manganese vanadium oxide MnVO4 (Pnma); r2SCAN+U; maximum local moment m_max 3.30 μB; μ_0M_s 0.00 T; E(lowest non-FM order) − E(FM) -4 meV per magnetic atom
neodymium manganese germanide NdMn6Ge6 (P6/mmm); r2SCAN meta-GGA (remark: 4f moments left out; the magnetic order is undecided); maximum local moment m_max 2.51 μB; μ_0M_s 0.00 T; Fermi-level spin polarization magnitude 0.00 %; E(lowest non-FM order) − E(FM) -14 meV per magnetic atom